DFT results

When melt-quenched amorphous Si0.53B0.33Zr0.14OxNy (N/(N+O) = 0.37) is calculated with r2SCAN with HSE06's shift (remark: a learned potential made the glass), the computed optical gap E_opt from Tauc extrapolation is 4.175 eV and the refractive index at 633 nm is 1.775.
When melt-quenched amorphous Hf0.68Te0.32O2 is calculated with r2SCAN with HSE06's shift (remark: a learned potential made the glass), the computed optical gap E_opt from Tauc extrapolation is 4.147 eV and the refractive index at 633 nm is 2.059.